Computed values

compound; symmetry; system; theory; result
Ac2NI2Cl; Ibam; at 600 K; r²SCAN+rVV10; "third-order anharmonic force in classically sampled thermal configurations as a percent of the harmonic force 22; 4ph percentage of the scattering rate of heat-carrying modes 13; percentage of lattice thermal conductivity from wave-like tunnelling 17"
AgNiAuF6; No. 163; for T = 300 K; r²SCAN+U; "third-order anharmonic force in classically sampled thermal configurations as a percent of the harmonic force 24; 4ph percentage of the scattering rate of heat-carrying modes 11; percentage of lattice thermal conductivity from wave-like tunnelling 19"
MgCdSn2As4; No. 82; for T = 300 K; r²SCAN+rVV10; "third-order anharmonic force in classically sampled thermal configurations as a percent of the harmonic force 18; 4ph percentage of the scattering rate of heat-carrying modes 14; percentage of lattice thermal conductivity from wave-like tunnelling 1"
Au3SnP7; No. 11; for T = 300 K; DFT (r2SCAN); "third-order anharmonic force in classically sampled thermal configurations as a percent of the harmonic force 17; 4ph percentage of the scattering rate of heat-carrying modes 11; percentage of lattice thermal conductivity from wave-like tunnelling 7"
CeZnSbO; P4/nmm; at 300 K; DFT (r2SCAN); "third-order anharmonic force in classically sampled thermal configurations as a percent of the harmonic force 19; 4ph percentage of the scattering rate of heat-carrying modes 12; percentage of lattice thermal conductivity from wave-like tunnelling 6"
MnSnO3; R3c; at 600 K; r²SCAN+U; "third-order anharmonic force in classically sampled thermal configurations as a percent of the harmonic force 21; 4ph percentage of the scattering rate of heat-carrying modes 12; percentage of lattice thermal conductivity from wave-like tunnelling 11"
Ba2Cu2GaF12; No. 2; for T = 300 K; DFT (r2SCAN); "third-order anharmonic force in classically sampled thermal configurations as a percent of the harmonic force 21; 4ph percentage of the scattering rate of heat-carrying modes 8; percentage of lattice thermal conductivity from wave-like tunnelling 22"
YAgW2O8; No. 12; for T = 300 K; DFT (r2SCAN); "third-order anharmonic force in classically sampled thermal configurations as a percent of the harmonic force 14; 4ph percentage of the scattering rate of heat-carrying modes 16; percentage of lattice thermal conductivity from wave-like tunnelling 26"
Cd2ZnS3; No. 44; for T = 300 K; DFT (r2SCAN); "third-order anharmonic force in classically sampled thermal configurations as a percent of the harmonic force 22; 4ph percentage of the scattering rate of heat-carrying modes 25; percentage of lattice thermal conductivity from wave-like tunnelling 1"
YCu3S3; No. 148; for T = 300 K; DFT (r2SCAN); "third-order anharmonic force in classically sampled thermal configurations as a percent of the harmonic force 24; 4ph percentage of the scattering rate of heat-carrying modes 27; percentage of lattice thermal conductivity from wave-like tunnelling 19"
In3S4; Fd-3m; at 300 K; DFT (r2SCAN); "third-order anharmonic force in classically sampled thermal configurations as a percent of the harmonic force 25; 4ph percentage of the scattering rate of heat-carrying modes 5; percentage of lattice thermal conductivity from wave-like tunnelling 31"
Rb2SrP2O6; No. 12; for T = 300 K; DFT (r2SCAN); third-order anharmonic force in classically sampled thermal configurations as a percent of the harmonic force 15
Ca3YRhO6; No. 167; for T = 300 K; DFT (r2SCAN); "third-order anharmonic force in classically sampled thermal configurations as a percent of the harmonic force 14; 4ph percentage of the scattering rate of heat-carrying modes 12; percentage of lattice thermal conductivity from wave-like tunnelling 17"
Sr2ZnS3; Pnma; at 300 K; DFT (r2SCAN); "third-order anharmonic force in classically sampled thermal configurations as a percent of the harmonic force 20; 4ph percentage of the scattering rate of heat-carrying modes 7; percentage of lattice thermal conductivity from wave-like tunnelling 9"
Ag2ZnGeS4; No. 31; for T = 300 K; DFT (r2SCAN); "third-order anharmonic force in classically sampled thermal configurations as a percent of the harmonic force 22; 4ph percentage of the scattering rate of heat-carrying modes 24; percentage of lattice thermal conductivity from wave-like tunnelling 11"
Cs2MnF4; No. 139; for T = 300 K; r²SCAN+U; "third-order anharmonic force in classically sampled thermal configurations as a percent of the harmonic force 29; 4ph percentage of the scattering rate of heat-carrying modes 11; percentage of lattice thermal conductivity from wave-like tunnelling 11"
Gd2VO4(AsO4); I-4m2; at 600 K; DFT (r2SCAN); "third-order anharmonic force in classically sampled thermal configurations as a percent of the harmonic force 21; 4ph percentage of the scattering rate of heat-carrying modes 10; percentage of lattice thermal conductivity from wave-like tunnelling 11"
TaO2I; Cmcm; at 600 K; r²SCAN+rVV10; "third-order anharmonic force in classically sampled thermal configurations as a percent of the harmonic force 20; 4ph percentage of the scattering rate of heat-carrying modes 18; percentage of lattice thermal conductivity from wave-like tunnelling 5"
Cd2P3I; No. 15; for T = 300 K; DFT (r2SCAN); "third-order anharmonic force in classically sampled thermal configurations as a percent of the harmonic force 17; 4ph percentage of the scattering rate of heat-carrying modes 20; percentage of lattice thermal conductivity from wave-like tunnelling 4"
ferrobustamite (Ca5FeSi6O18); -; for T = 600 K; r²SCAN+U; "third-order anharmonic force in classically sampled thermal configurations as a percent of the harmonic force 19; 4ph percentage of the scattering rate of heat-carrying modes 19; percentage of lattice thermal conductivity from wave-like tunnelling 44"
AlMoO4; No. 65; for T = 600 K; r²SCAN+U; "third-order anharmonic force in classically sampled thermal configurations as a percent of the harmonic force 19; 4ph percentage of the scattering rate of heat-carrying modes 9; percentage of lattice thermal conductivity from wave-like tunnelling 7"
Mg2SiO4; No. 36; for T = 300 K; DFT (r2SCAN); "third-order anharmonic force in classically sampled thermal configurations as a percent of the harmonic force 11; 4ph percentage of the scattering rate of heat-carrying modes 9; percentage of lattice thermal conductivity from wave-like tunnelling 8"
NaFeMo2O8; C2/c; at 300 K; r²SCAN+U; third-order anharmonic force in classically sampled thermal configurations as a percent of the harmonic force 15
In2AlN3; No. 36; for T = 300 K; DFT (r2SCAN); "third-order anharmonic force in classically sampled thermal configurations as a percent of the harmonic force 15; 4ph percentage of the scattering rate of heat-carrying modes 4; percentage of lattice thermal conductivity from wave-like tunnelling 0.00"